Computed values

Compound	Symmetry	Case	Functional	Remark	Result
CaSb	P6_3/mmc, hexagonal	+4.5% isotropic strain within the (0001) plane	PET-OMat-S (machine-learned potential)	-	strain energy 21.75 meV per atom; average of the two in-plane principal stresses (tension taken as positive) 1.512 GPa
TaTiGe2	P2/m	-	PET-OMat-S (machine-learned potential)	-	bulk modulus B 136 GPa
Sr2LaNbO6	P21/c	electrons	HSE06 + spin-orbit coupling	-	maximum S²σ/τ at 300 K for abs(S) ≥ 100 μV/K 15 ×10¹⁰ W/(m K² s)
CuAu-ordered Ga2AsP	P-4m2, tetragonal	-	r²SCAN+rVV10	-	ΔE_f -0.47 eV per atom
AlRh2La2Si	P4mm, tetragonal	-	DFT (PBEsol)	-	ΔE_f -0.86 eV per atom
SnInCu2S4	I-42m, tetragonal	-	DFT (r2SCAN)	-	mean Cu Bader volume 14.5 Å3; mean In Bader volume 19.2 Å3; mean Sn Bader volume 23.3 Å3; mean S Bader volume 26.3 Å3
LaCeOs2P2O2	P4mm	-	DFT (r2SCAN)	-	zz component of the La electric-field-gradient tensor in its principal axis system 0.93 ×10²¹ V/m²; unsigned quadrupole coupling constant (QCC) of La 4.63 MHz; highest-frequency La NQR line 0.967 MHz; zz component of the O electric-field-gradient tensor in its principal axis system -0.85 ×10²¹ V/m²
P42/mnm MgF2(110) on P-3m1 ZrSe2(0001)	-	-	r²SCAN+rVV10	-	work of separation 0.237 J m⁻²; shortest distance across the interface 2.99 angstrom; potential step due to the interface dipole 0.135 eV
KMg3AlSi3O12H2	P1, triclinic	-	DFT (r2SCAN)	-	V/N 11.3 Å^3/atom
Zn4Mg4Ba3	Immm, orthorhombic	-	DFT (r2SCAN)	-	unscreened Drude plasma energy 3.25 eV; lowest principal unscreened plasma frequency 2.95 eV; energy of the lowest-lying plasmon 9.86 eV; −ε_1/ε_2 at 633 nm 0.59; α_s (opaque sample) 32 %; visible light transmittance of a 10 nm film 26 %
Ti4CuAgPtNi	Pmm2, orthorhombic	-	DFT (r2SCAN)	-	magnetic moment per atom 0.41 Bohr magnetons per atom
Ba3SrSb2O9	P-1	Ba vacancy, site 2i at 0.36 0.68 0.6	r²SCAN with HSE06 band edges	-	transition level ε(-/2-) measured from the VBM 1.51 eV; transition level ε(-/2-) measured down from the CBM 3.61 eV
IrPS	P2_13, cubic	Cl-on-S substitution (Cl_S), under the most favorable growth conditions for the defect	r²SCAN with HSE06 band edges	further charges may be stable	formation energy (E_F = E_g/2) 1.36 eV
RbAsO2	Pbcm, orthorhombic	-	DFT (r2SCAN)	-	zz component of the Rb electric-field-gradient tensor in its principal axis system 3.25 ×10²¹ V/m²; EFG asymmetry (Rb) 0.22; unsigned quadrupole coupling constant (QCC) of Rb 10.5 MHz; highest-frequency Rb NQR line 5.29 MHz; zz component of the As electric-field-gradient tensor in its principal axis system -32.0 ×10²¹ V/m²; EFG asymmetry (As) 0.27
Al4SiC4	P63mc	Ti on Al's site, site 2b at 1/3 2/3 0.08, in the growth that favours it most	r²SCAN with HSE06 band edges	further charges may be stable	defect formation energy ΔH_D,q (q = +1, E_F = E_V) 0.01 eV; defect formation energy ΔH_D,q (q = 0, E_F = E_V) 1.93 eV
chalcopyrite CuBSe2	-	under uniaxial strain of -3% in the [110] direction	DFT (r2SCAN)	-	lattice parameter along the a axis 5.207 angstrom; length of lattice vector c 9.829 angstrom; mass per unit volume 5.793 g/cm^3; average nearest-neighbor distance 2.144 angstrom; shortest bond length from Cu to its first coordination sphere 2.347 angstrom; largest Cu–ligand distance in the first coordination shell 2.370 angstrom